First-principles data

r2SCAN+rVV10 gives CrGeSe4 in No. 12 a field gradient Vzz (Cr) of -1.76 ×10²¹ V/m², a field gradient's asymmetry (Cr) of 0.90, a quadrupole coupling size (Cr) of 6.37 MHz, a highest NQR line (Cr) of 3.59 MHz, a field gradient Vzz (Ge) of 0.50 ×10²¹ V/m² and a field gradient's asymmetry (Ge) of 0.16. r2SCAN meta-GGA predicts that USi3 in Pm-3m has a states at the Fermi level per eV per atom of its element (U 6d) of 0.12, a states at the Fermi level per eV per atom of its element (U 5f) of 1.17 and a states at the Fermi level per eV per atom of its element (Si 3p) of 0.13. HSE06 hybrid DFT predicts that the (010) surface plane of WYN3 in No. 12 (5.3 Å film) has a surface ionization energy of 5.7 eV. r2SCAN meta-GGA gives ScNi2Sn3 in I4/mmm a states at the Fermi level of 0.49 per eV per atom. r2SCAN meta-GGA predicts that IrCeH3 in No. 63 has a colour CIELAB (L*) of 71, a colour CIELAB (a*) of 6, a colour CIELAB (b*) of 7 and a colour CIELAB (C*) of 9. r2SCAN meta-GGA gives IrRuHf2 in No. 123 a volume of 17 Å³ per atom. r2SCAN meta-GGA gives chalcopyrite AlCuTe2 an energy of formation of -0.4 eV per atom. HSE06 hybrid DFT gives silicon-site barium (BaSi) in 4H-SiC (site 2a at 0 0 0) an emission width at 300 K (electron capture at charge 0) of 0.41 eV. r2SCAN+U predicts that TiPbRb4O6 in No. 38 has a net moment of 0.0 μB per atom. r2SCAN with HSE06 band edges predicts that scandium-site iron (FeSc) in Nb3Sc11O24 in No. 1 (site 1a at 0.53 0.28 0.18, in the growth that favours it most) (remark: further charges may be stable) has a formation energy with Fermi level in mid gap of 0.49 eV. r2SCAN meta-GGA predicts that CaSr2Ge2N2 in No. 11 has an interband ε2 (3 eV) of 6.1 and an interband ε2 (5 eV) of 5.7. PET-OMAD-S+D3(BJ) (machine-learned potential) gives Cu2NaKTeSe in No. 12 an energy of formation of -0.5 eV per atom. HSE06 hybrid DFT gives BaPt2SbAs in P21/m a computed band gap of 0.0 eV. r2SCAN meta-GGA gives PdCaSi in No. 198 a states at the Fermi level of 0.22 per eV per atom. r2SCAN meta-GGA gives CdP2O6 in No. 15 a static permittivity of 6. r2SCAN shifted to the HSE06 gap + SOC gives TlAlS2O8 in No. 164 a refractive index at long wavelengths of 1.63, an electronic permittivity of 2.67, a refractive index at 589 nm of 1.65, a birefringence at long wavelengths of 0.010, a birefringence at 589 nm of 0.010 and a Abbe number of 58. r2SCAN+U+rVV10 predicts that VSnKCl6 in No. 149 has a mean Bader basin volume (K) of 21.6 Å³, a mean Bader basin volume (Sn) of 22.2 Å³, a mean Bader basin volume (V) of 9.5 Å³ and a mean Bader basin volume (Cl) of 32.9 Å³. HSE06 hybrid DFT gives CuBaPS4 in No. 82 an electronic permittivity of 4.76, a refractive index of 2.18, a birefringence of 0.174, a reflectance below the gap of 0.138 and an electronic polarisability of 23.9 Å³ per formula unit. r2SCAN + SOC gives Hg2ZnTe3 in Cc (remark: The undoped crystal's own electrons and holes change the coefficient by 10 μV/K or more up to 10¹⁹ per cm³ at 300 K, up to 10¹⁹ at 600 K and up to 10²⁰ at 900 K, and the second set's often at heavier doping and lower temperature too. Those values, of which some even have their sign reversed, hang on the gap, and on giving electrons and holes the same relaxation time. r2SCAN usually makes a gap too narrow. HSE06 gives these bands a gap of 0.38 eV) a undoped conductivity over relaxation time (third, 300 K) of 0.33 ×10¹⁸ per Ω m s, a undoped conductivity over relaxation time (third, 600 K) of 0.88 ×10¹⁸ per Ω m s and a undoped conductivity over relaxation time (third, 900 K) of 1.7 ×10¹⁸ per Ω m s. DFT (PBEsol) gives aluminum-site mercury (HgAl) in AlAgZr in No. 194 (1 in 12) a density of states within about 0.4 eV of the Fermi level of 0.700 states/eV per atom. GW (G0W0 from PBE) gives TlKCl4 in No. 88 (+4.5% biaxial strain in the (100) plane, other dimensions held) a computed band gap of 5.1 eV. DFT-LDA gives GaCoBa2 in No. 160 a volume of 31 Å³ per atom. r2SCAN+rVV10 and r2SCAN gives AlCuP2Se6 in No. 146 an elastic constant (C11) of 116 GPa, an elastic constant (C12) of 33.1 GPa, an elastic constant (C13) of 4.1 GPa, an elastic constant (C33) of 32.1 GPa, an elastic constant (C44) of 7.9 GPa and an elastic constant (C14) of -0.8 GPa. r2SCAN meta-GGA predicts that Ni3Hf2P3 in No. 62 has an energy of formation of -1.1 eV per atom. r2SCAN+rVV10 predicts that MoP2O8 in No. 18 has a mean Bader charge (Mo) of 2.80 e, a mean Bader charge (P) of 3.91 e and a mean Bader charge (O) of -1.33 e. r2SCAN meta-GGA predicts that Al2ZnPdRh2Zr3 in No. 38 has a mean interband ε2 from 800 to 2500 nm of 32. r2SCAN meta-GGA predicts that Ni9TaSi2 in No. 123 has a unscreened plasma energy of free electrons of 2.29 eV, a least unscreened plasma energy over polarisations of 1.23 eV, a lowest plasmon of 19.33 eV, a plasmonic quality −ε1/ε2 at 633 nm of 0.18, a sunlight absorbed by an opaque piece of 38 % and a daylight through a 10 nm film of 17 %. r2SCAN with HSE06 band edges predicts that the calcium vacancy (VCa) in triclinic CaSi2O5 (site 2i at 0.32 0.96 0.32) has a transition level above valence band (-1/-2) of 1.69 eV and a transition level below conduction band (-1/-2) of 5.24 eV. r2SCAN meta-GGA gives Ni7Si8 in P2/m a permittivity at 633 nm (ε1) of 4.5 and a permittivity at 633 nm (ε2) of 18. OFR2 gives CdRbSbBr6 in No. 149 an energy of formation of -1.2 eV per atom. optB88-vdW predicts that GeS2 in No. 152 (-0.75% biaxial strain in the (0001) plane) has an energy relative to the unstrained cell of 0.574 meV/atom and a mean in-plane stress, positive in tension of -0.531 GPa. r2SCAN+rVV10 predicts that C10H12N8S2Zn in No. 15 has an elastic constant (C44) of 7.3 GPa, an elastic constant (C55) of 6.8 GPa, an elastic constant (C66) of 4.7 GPa, an elastic constant (C15) of -2.2 GPa, an elastic constant (C25) of -2.6 GPa and an elastic constant (C35) of -1.5 GPa.